Calculated properties

Crystal  Symmetry  System  Theory  Result
CAS2(0001) slab  P3̄c1, #165  -  DFT-r2SCAN  surface energy γ 0.88 J/m2
ScSn2  Cmmm  -  DFT-r2SCAN  density of states at the Fermi level 0.38 per eV per atom
bixbyite indium oxide  Ia3̄, #206  interstitial La (Laᵢ) diffusion, q = +3  DFT-r2SCAN  3D migration barrier 2.27 eV
C₁₀H₈N₆Se₂Zn(001) slab  Cmce, #64  outermost layer Se, subsurface 2 H, C₂N₂ (out of C₂N₃), C, C₄H₄, C₂N₃, 2 H and Zn, from the bulk band edges  r2SCAN+rVV10  surface ionization potential (IP) 6.36 eV